DFT results

1. CaAgTeBr [R-3m]: rMS-RPBEl effective mass of electrons 0.31 m_e